DFT results

Formula & Space group & Theory & Remark & Photon energy hν at the 1 per micron onset of direct absorption [eV] & Calculated E$_{onset}$ − E$_g$ [eV] & Photon energy hν at the 10 per micron onset of direct absorption [eV] & Direct absorption coefficient at 589 nm [per μm] & Ideal solar cell efficiency for a 0.5 μm thick absorber with direct absorption only [%] \\
\hline
Na$_2$LiIrBr$_6$ & R3, no. 146 & r²SCAN+rVV10 shifted to the HSE06 gap & - & 3.48 & 0.06 & 3.62 & 0.00 & 1.4 \\
Gd2(SO4)3 & R-3c & r²SCAN shifted to the HSE06 gap & - & 7.69 & 0.07 & 7.79 & 0.00 & 0.0 \\
Cs$_2$CeAcS$_4$ & P2/m, no. 10 & r²SCAN+rVV10 shifted to the HSE06 gap & - & 3.24 & 0.18 & 5.29 & 0.00 & 1.7 \\
SrCa$_2$CdF$_8$ & Pmmm, no. 47 & r²SCAN shifted to the HSE06 gap & - & 7.85 & 0.54 & 8.12 & 0.00 & 0.0 \\
Mg(BF4)2 & C2/c & r²SCAN+rVV10 shifted to the HSE06 gap & - & 10.91 & 0.27 & 11.81 & 0.00 & 0.0 \\
C$_9$H$_7$ClF$_3$NO$_4$S & P$\bar{1}$, no. 2 & r²SCAN+rVV10 shifted to the HSE06 gap & - & 3.88 & 0.00 & 3.91 & 0.00 & 0.1 \\
Tl$_2$ZnSnCl$_6$ & P1, no. 1 & r²SCAN+rVV10 shifted to the HSE06 gap & - & 3.82 & 0.02 & 4.21 & 0.00 & 0.2 \\
PbBi$_6$O$_4$(PO$_4$)$_4$ & P$\bar{1}$, no. 2 & r²SCAN shifted to the HSE06 gap + SOC & - & 4.29 & 0.13 & 4.60 & 0.00 & 0.0 \\
CaYO$_2$Cl & C2/m, no. 12 & r²SCAN shifted to the HSE06 gap & - & 5.67 & 0.15 & 6.70 & 0.00 & 0.0 \\
RbMnI$_2$Br & I4cm, no. 108 & r²SCAN+U+rVV10 shifted to the HSE06 gap & - & 3.75 & 0.12 & 4.13 & 0.00 & 0.3 \\
scheelite-type NaLaW$_2$O$_8$ & I$\bar{4}$, no. 82 & r²SCAN shifted to the HSE06 gap & - & 5.82 & 0.11 & 6.06 & 0.00 & 0.0 \\
C$_6$H$_{12}$ClNO$_2$ & P2$_1$, no. 4 & r²SCAN+rVV10 shifted to the HSE06 gap & - & 6.72 & 0.12 & 7.97 & 0.00 & 0.0 \\
KZn(HPO4)(H2PO4)·H2O & P-1 & r²SCAN shifted to the HSE06 gap & - & 7.19 & 0.67 & 8.13 & 0.00 & 0.0 \\
MgNb$_2$O$_6$ & C2/m, no. 12 & r²SCAN shifted to the HSE06 gap & - & 5.53 & 0.04 & 5.79 & 0.00 & 0.0 \\
Rb$_2$TlSbO$_4$ & I$\bar{4}$, no. 82 & r²SCAN shifted to the HSE06 gap & - & 3.88 & 0.19 & 3.90 & 0.00 & 0.1 \\
Cs$_2$MgVCl$_6$ & P$\bar{3}$m1, no. 164 & r²SCAN+U+rVV10 shifted to the HSE06 gap & - & 5.43 & 0.85 & 7.05 & 0.00 & 0.0 \\
GdHfF$_7$ & P2$_1$, no. 4 & r²SCAN shifted to the HSE06 gap & - & 9.24 & 0.06 & 10.64 & 0.00 & 0.0 \\
CsH$_4$F$_5$ & I4$_1$/a, no. 88 & r²SCAN shifted to the HSE06 gap & - & 9.79 & 0.23 & 10.48 & 0.00 & 0.0 \\
In2Sn3F8 & C2/c & r²SCAN+rVV10 shifted to the HSE06 gap & - & 3.54 & 0.12 & 3.95 & 0.00 & 1.0 \\
TbMnO$_4$ & I4$_1$/amd, no. 141 & r²SCAN+U shifted to the HSE06 gap & 4f levels left out & 3.34 & 0.21 & 3.41 & 0.00 & 1.9 \\
AlPS$_4$ & I$\bar{4}$, no. 82 & r²SCAN shifted to the HSE06 gap & - & 4.05 & 0.55 & 4.93 & 0.00 & 0.1 \\
LiNpBr$_5$ & C2/c, no. 15 & r²SCAN+rVV10 shifted to the HSE06 gap & - & 3.12 & 0.24 & 3.51 & 0.00 & 3.3 \\
KTmSe$_2$ & R$\bar{3}$m, no. 166 & r²SCAN+rVV10 shifted to the HSE06 gap & 4f levels left out & 3.75 & 0.99 & 3.81 & 0.00 & 0.3 \\
CmBr$_2$Cl & Pm, no. 6 & r²SCAN+rVV10 shifted to the HSE06 gap & - & 4.71 & 0.07 & 4.80 & 0.00 & 0.0 \\
Ba2YAlO5 & P21/c & r²SCAN shifted to the HSE06 gap & - & 5.60 & 0.23 & 6.25 & 0.00 & 0.0 \\
Ca$_3$NiCl$_8$ & R$\bar{3}$m, no. 166 & r²SCAN+U+rVV10 shifted to the HSE06 gap & - & 4.65 & 0.19 & 6.81 & 0.00 & 0.0 \\
TiP4O12 & C2/c & r²SCAN shifted to the HSE06 gap & - & 4.30 & 0.11 & 4.53 & 0.00 & 0.0 \\
Ta2O5 & Cmcm & r²SCAN shifted to the HSE06 gap & - & 4.84 & 0.17 & 5.44 & 0.00 & 0.0 \\
MgZn$_4$S$_5$ & P3m1, no. 156 & r²SCAN shifted to the HSE06 gap & - & 3.52 & 0.07 & 4.79 & 0.00 & 1.2 \\
CsNa2CuO2 & Pnnm & r²SCAN shifted to the HSE06 gap & - & 3.78 & 0.47 & 4.54 & 0.00 & 0.5 \\
C$_{16}$H$_{18}$FNO$_2$ & C2, no. 5 & r²SCAN+rVV10 shifted to the HSE06 gap & - & 5.11 & 0.05 & 5.33 & 0.00 & 0.0 \\
ZrV$_2$O$_6$ & Cm, no. 8 & r²SCAN+U shifted to the HSE06 gap & - & 2.81 & 0.07 & 4.81 & 0.00 & 6.3 \\